Simulation summary

## Al$_{5}$InAs$_{6}$ (P31m, trigonal)
DFT-PBEsol results
cell volume V (12 atoms): 283.3 Å³

## ScAlN$_{2}$ (P$\bar{4}$m2, tetragonal)
DFT-HSE06 results
cell volume V: 49.29 Å³
number of atoms in the cell: 4

## Ga$_{5}$N$_{2}$PAs$_{2}$ (R3m, rhombohedral)
DFT-PBEsol results
cell volume V (hexagonal axes, 30 atoms): 521.2 Å³

## MgCdZn$_{3}$Te$_{5}$ (R3m, rhombohedral)
DFT-PBE results
cell volume V (hexagonal axes): 953.8 Å³
number of formula units Z: 3

## MnWSi2 (Amm2)
DFT-PBEsol results
cell volume V (8 atoms): 103.6 Å³
volume per atom: 12.95 Å³

## Sn$_{7}$Ge (P$\bar{4}$3m, cubic)
DFT-PBE results
cell volume V: 280.8 Å³
number of atoms in the cell: 8

## CdAl$_{4}$Sb$_{4}$S (R3m, rhombohedral)
DFT-PBEsol results
cell volume V (hexagonal axes, Z = 3): 848.6 Å³

## hexagonal cesium cadmium tribromide
DFT-HSE06 results
cell volume V (Z = 2): 367.4 Å³
volume per atom: 36.74 Å³

## Fe$_{2}$O(AsO$_{4}$) (I4$_{1}$md, tetragonal)
DFT-r2SCAN results
cell volume V: 387.2 Å³
number of atoms in the cell: 32

## Cu3NbS2O2 (Cmm2)
DFT-PBEsol results
cell volume V: 293.6 Å³
number of atoms in the cell: 16

## MgCd$_{2}$ZnS$_{4}$ (P3m1, trigonal)
DFT-PBEsol results
cell volume V: 364.9 Å³
number of atoms in the cell: 16
volume per atom: 22.80 Å³

## TiSe$_{2}$ (titanium(IV) selenide) (P6$_{3}$mc, hexagonal)
SCAN+rVV10 results
cell volume V (6 atoms): 134.9 Å³

## Ti$_{3}$NbAl$_{2}$ (P$\bar{3}$m1, trigonal)
DFT (LDA) results
cell volume V (6 atoms): 94.32 Å³

## O2ClF (Cc)
r²SCAN+D3(BJ) results
remark: doubtful: two programs disagree under rev-vdW-DF2
cell volume V: 243.9 Å³
number of atoms in the cell: 16
volume per atom: 15.24 Å³

## GaAlN$_{2}$ (P3m1, trigonal)
DFT-PBE results
cell volume V: 134.4 Å³
number of atoms in the cell: 12
volume per atom: 11.20 Å³

## EuTe (europium monotelluride) (Fm$\bar{3}$m, cubic)
DFT-PBEsol results
cell volume V: 258.7 Å³
number of formula units Z: 4
volume per atom: 32.33 Å³

## LaAuS2 (R-3m)
PET-OMAD-S (machine-learned potential) results
cell volume V (hexagonal axes): 365.6 Å³
number of formula units Z: 3

## NaLa$_{2}$FeO$_{6}$ (R$\bar{3}$, rhombohedral)
SevenNet-0 (machine-learned potential) results
cell volume V (hexagonal axes, Z = 3): 386.9 Å³

## TiReS2Se2 (P3m1)
rev-vdW-DF2 results
cell volume V (Z = 1): 117.5 Å³
volume per atom: 19.59 Å³

## CsK3S2 (I-42d)
DFT-PBEsol results
cell volume V: 850.6 Å³
number of formula units Z: 4

## SnGePb4 (Cm)
DFT-PBEsol results
cell volume V: 440.7 Å³
number of formula units Z: 2
volume per atom: 36.73 Å³

## NiRu (P4/mmm, tetragonal)
AM05 results
cell volume V (Z = 1): 23.71 Å³

## RbCsI$_{2}$O$_{6}$ (Pm, monoclinic)
DFT-HSE06 results
cell volume V: 203.0 Å³
number of formula units Z: 1

## ScSb (P63/mmc)
DFT-r2SCAN results
cell volume V: 206.0 Å³
number of formula units Z: 4
volume per atom: 25.75 Å³